At the r²SCAN level, ScTcB₄ (Cmmm) shows a magnetic moment per formula unit of 0.00 μB.

According to r²SCAN, TaNb₃ (Pm3̄n) has a magnetic moment per formula unit of 0.00 μB.